With HSE12, we obtain for CoMn (Pm3̄m, #221) a density of states within about 0.2 eV of the Fermi level of 0.616 states/eV per atom, a spin polarisation near the Fermi level of -57.78 % and a largest spin moment on one atom of 4.108 μB.
Calculations on W₂NiAl₃ (R3̄m, #166) (ε_[0001] = -3%, uniaxial) with LAK yield a density of states within about 0.2 eV of the Fermi level of 0.364 states/eV per atom.
Calculations on Te3As4 (R-3m) (+1.2% biaxial strain in the (0001) plane) with r²SCAN+D3(BJ) (remark: doubtful: the average over energy may be far from the value at the Fermi level itself, and can even change the other way) yield a density of states within about 0.2 eV of the Fermi level of 0.083 states/eV per atom.
With r²SCAN, we obtain for HfTiSi (P6̄2m, #189) a density of states within about 0.2 eV of the Fermi level of 0.469 states/eV per atom.
Calculations on Mn4HgGaC2 (P-6m2) with r²SCAN yield a density of states within about 0.2 eV of the Fermi level of 0.349 states/eV per atom, a spin polarisation near the Fermi level of -26.12 % and a largest spin moment on one atom of 2.880 μB.
Calculations on ZrIr₆Al (P4/mmm, #123) (ε_[001] = +2%, uniaxial) with M06-SX yield a density of states within about 0.2 eV of the Fermi level of 0.354 states/eV per atom.
Calculations on MoWIr4In2 (P4/mmm) with HSE yield a density of states within about 0.2 eV of the Fermi level of 0.337 states/eV per atom.
Calculations on Ag8Al (I4/mmm) (+1.5% biaxial strain in the (110) plane) with rev-vdW-DF2 yield a density of states within about 0.2 eV of the Fermi level of 0.279 states/eV per atom.
Calculations on Ta₃VNi₂ (Fmm2, #42) with vdW-DF3-opt1 yield a density of states within about 0.2 eV of the Fermi level of 1.082 states/eV per atom.
Calculations on Sc₆RuTe₂ (P6̄2m, #189) with vdW-DF-cx (remark: doubtful: the cells may differ in a second way, such as a distortion that only some of them made, so their differences needn't come from the stated change) yield a density of states within about 0.2 eV of the Fermi level of 1.051 states/eV per atom.
With r²SCAN-L, we obtain for Al4N2PAs (P3m1) (on the lattice of Ga4N2PAs) a density of states within about 0.2 eV of the Fermi level of 0.053 states/eV per atom.
Calculations on RhAu (I4₁/amd, #141) with r²SCAN yield a density of states within about 0.2 eV of the Fermi level of 0.717 states/eV per atom, a mean Fermi velocity of 4.441 10⁵ m/s, a spin polarisation near the Fermi level of -52.99 % and a largest spin moment on one atom of 1.064 μB.
Calculations on MoAu₂Cu (P4/mmm, #123) with GGA-PBEsol yield a density of states within about 0.2 eV of the Fermi level of 0.659 states/eV per atom, a shear modulus (Hill average) of 61.68 GPa, a Young's modulus (Hill average) of 168.0 GPa, an elastic constant C11 of 275.6 GPa, an elastic constant C12 of 159.2 GPa and an elastic constant C13 of 181.3 GPa.
Calculations on Cs₃OsO₄ (I4/mmm, #139) with GGA-PBEsol yield a density of states within about 0.2 eV of the Fermi level of 0.659 states/eV per atom, a spin polarisation near the Fermi level of 98.65 % and a largest spin moment on one atom of 0.602 μB.
Calculations on Cs₂LiVI₆ (P3̄m1, #164) (ε_[0001] = +2%, uniaxial) with GGA-PBEsol yield a density of states within about 0.2 eV of the Fermi level of 0.671 states/eV per atom, a spin polarisation near the Fermi level of 100 %, a largest spin moment on one atom of 1.871 μB, an energy relative to the unstrained cell of 1.059 meV/atom and a uniaxial stress, positive in tension of 0.424 GPa.
With HISS+SOC, we obtain for Mg₂GeSn (I4/mmm, #139) a density of states within about 0.2 eV of the Fermi level of 0.312 states/eV per atom and a mean Fermi velocity of 12.84 10⁵ m/s.